DFT results

[r²SCAN] L12 ScAl3 (space group Pm-3m), on the lattice of ScGa3: resistivity at 300 K = 6 μΩ cm